{"formula": "Th2O9P2", "sg": "Cmce", "case": "La_Th defect, defect formation energy minimized over growth conditions", "xc": "r2SCAN with HSE06 band edges", "formation energy with Fermi level in mid gap [eV]": 0.47}
{"formula": "BiY6Sb2Te3", "sg": "C2/m", "xc": "r2SCAN+rVV10", "reflectance (450 nm) [%]": 34, "reflectance (550 nm) [%]": 30, "reflectance (633 nm) [%]": 26, "reflectance (650 nm) [%]": 25}
{"formula": "W3MoSe6Te2", "sg": "Cm", "case": "Cl substituting for Te, 1 in 4", "xc": "rVV10", "substitution energy [eV]": -0.37}
{"formula": "Zn2SSe", "sg": "P-4m2", "case": "at 1.5 GPa", "xc": "r²SCAN", "remark": "without LO-TO splitting", "highest zone-center phonon [cm-1]": 326}
{"formula": "Sc6AsP5", "sg": "C2/m", "xc": "r²SCAN", "electrons per atom (filled shells, Sc 3d)": 1.8, "electrons per atom (filled shells, As 4s)": 1.6, "band centre from the Fermi level (filled shells, As 4s) [eV]": -10.62, "electrons per atom (filled shells, As 4p)": 4.0, "band centre from the Fermi level (filled shells, As 4p) [eV]": -2.47, "electrons per atom (filled shells, P 3p)": 4.1}
{"formula": "Bi2PbTl2", "sg": "I4mm", "xc": "r2SCAN+rVV10", "magnetic moment [μB/atom]": 0.00}
{"formula": "CrLaSe3", "sg": "Pnma", "case": "V_Se^{0} defect, 4c site (0.49, 0.25, 0.11), under Se-rich conditions", "xc": "r²SCAN", "unrelaxed formation energy [eV]": 2.94, "change of net moment [μB]": 2}
{"formula": "VAgSrO4", "sg": "P21/m", "xc": "r²SCAN", "electron mass (along b) [m_e]": 1.2, "electron mass (at 4° from the normal to the bc plane) [m_e]": 1.5, "electron mass (at 4° from c) [m_e]": 2.2}
{"formula": "MgZnSeS", "sg": "P3m1", "case": "(10-10) surface", "xc": "r²SCAN", "surface energy [J/m2]": 0.51}
{"formula": "NiCuBaF7", "sg": "C2", "xc": "r2SCAN+U", "shear modulus [GPa]": 33.9, "Young's modulus [GPa]": 87.5, "Poisson ratio": 0.29, "density [g/cm³]": 5.12, "hydrostatic bulk modulus [GPa]": 69.4, "universal anisotropy index": 0.43}
{"formula": "Sn2InBi3Se8", "sg": "C2/m", "case": "self-localized electron", "xc": "r2SCAN+rVV10", "remark": "no self-trapped carrier was found", "trapping energy [eV]": 0.00}
{"formula": "CsCl-type CoZr", "xc": "MS2", "magnetic moment [μB/atom]": 0.52}
{"formula": "Ga3In2Sb5", "sg": "I-4m2", "case": "(100) surface plane, t_film = 8.9 Å", "xc": "SOGGA", "surface ionization energy [eV]": 4.43}
{"formula": "NH4BAsO4F", "sg": "Cc", "xc": "r2SCAN and r2SCAN+rVV10", "remark": "signs depend on the cell's orientation", "electrons' part of the Pockels coefficient (r31) [pm/V]": -0.49, "electrons' part of the Pockels coefficient (r42) [pm/V]": -0.50, "electrons' part of the Pockels coefficient (r33) [pm/V]": -0.18, "electrons' part of the Pockels coefficient (r53) [pm/V]": -0.48, "electrons' part of the Pockels coefficient (r21) [pm/V]": 0.78, "electrons' part of the Pockels coefficient (r62) [pm/V]": 0.79}
{"formula": "CH3NH3AsO2·H2O", "sg": "P21", "case": "(101) surface plane, terminated by a half-occupied layer of H over 2 H, N (out of HN) and C and, on the other side, terminated by H (out of HN) over O, a half-occupied layer of H, 2 H, O, 2 H, HN and C", "xc": "r2SCAN+rVV10", "mean surface energy [J/m²]": 0.24, "filled surface states above valence top [eV]": 0.10, "mean tensile surface stress averaged over directions [N/m]": 0.1}
{"formula": "amorphous SiO2", "case": "Se on O's site, mean over sites", "xc": "HSE", "remark": "this method failed its lab check; a learned potential made the glass; HSE06 spreads holes too much in silica; often metastable", "transition level above valence band (0/-1) [eV]": 7.38, "transition level below conduction band (0/-1) [eV]": 0.12}
{"formula": "Ni2MgP2", "sg": "I4/mmm", "xc": "r²SCAN", "remark": "metallic, and in good metals electrons carry most of the heat", "electronic thermal conductivity by Wiedemann Franz at 300 K [W/(m K)]": 45, "bulk over shear modulus": 3.16, "longitudinal sound speed [km/s]": 6.32, "transverse sound speed [km/s]": 2.98, "mean sound speed [km/s]": 3.35, "Debye temperature [K]": 424, "minimum lattice thermal conductivity [W/(m K)]": 1.2}
{"formula": "RhCu8Zn6", "sg": "R-3", "xc": "r²SCAN", "states at the Fermi level [per eV per atom]": 0.36}
{"formula": "VTiSi4", "sg": "F222", "xc": "GGA-PBEsol", "shear modulus [GPa]": 132, "Young's modulus [GPa]": 314}
{"formula": "AlAg2Sc3", "sg": "P4/mmm", "xc": "r²SCAN", "nearest neighbours (Sc–Ag) [Å]": 2.91, "nearest neighbours (Sc–Al) [Å]": 2.94}
{"formula": "NaTbS2", "sg": "R-3m", "case": "holes", "xc": "HSE", "Seebeck coefficient at 300 K (doping 1e+18 per cm³) [μV/K]": 600, "Seebeck coefficient at 300 K (doping 1e+19 per cm³) [μV/K]": 404, "Seebeck coefficient at 300 K (doping 1e+20 per cm³) [μV/K]": 224, "Seebeck coefficient at 300 K (doping 1e+21 per cm³) [μV/K]": 94}
{"formula": "Zn2Cd2Te3Se", "sg": "C2", "case": "(210) surface plane", "xc": "r²SCAN", "surface energy [J/m2]": 0.30}
{"formula": "SnAl2ZnO5", "sg": "C2/m", "xc": "r2SCAN+rVV10", "formation energy [eV/atom]": -2.49}
{"formula": "RuNiTlCl6", "sg": "P312", "xc": "r2SCAN+U+rVV10", "formation energy [eV/atom]": -0.90}
{"formula": "monoclinic BiBaO3", "sg": "C2/m", "xc": "r²SCAN", "elastic constant (C11) [GPa]": 198, "elastic constant (C12) [GPa]": 67.7, "elastic constant (C13) [GPa]": 90.1, "elastic constant (C22) [GPa]": 193, "elastic constant (C23) [GPa]": 87.2, "elastic constant (C33) [GPa]": 192}
{"formula": "MnCuAgF6", "sg": "P42nm", "xc": "r2SCAN+U", "nearest neighbours (Mn–F) [Å]": 1.86, "nearest neighbours (Cu–F) [Å]": 1.90, "nearest neighbours (Ag–F) [Å]": 2.22}
{"formula": "PtPd4Mg", "sg": "Cmmm", "xc": "r²SCAN", "states at the Fermi level per eV per atom of its element (Pd 4d)": 1.12, "states at the Fermi level per eV per atom of its element (Pt 5d)": 1.30}
{"formula": "WNiBa2O6", "sg": "Fm-3m", "xc": "RPBE", "longitudinal speed of sound [km/s]": 5.06, "transverse speed of sound [km/s]": 2.78, "Debye temperature [K]": 381}
{"formula": "CoSr5P4", "sg": "P21/m", "xc": "r²SCAN", "theoretical band gap [eV]": 0.32}
{"formula": "Ga4Pt3IrY2", "sg": "P-4m2", "xc": "r²SCAN", "field gradient Vzz (Y) [×10²¹ V/m²]": 2.57, "field gradient's asymmetry (Y)": 0.40}
{"formula": "Pm-3m FeCo(110) on R-3m RbErS2(10-14)", "xc": "r2SCAN+rVV10", "remark": "this method failed a lab check: work of separation", "work of separation [J/m²]": 1.33}
{"formula": "MgS", "sg": "R3m", "xc": "r²SCAN", "powder d [pm/V]": 0.78, "largest d with pump and harmonic polarised alike [pm/V]": 1.01, "Miller ratio [pm/V]": 0.037}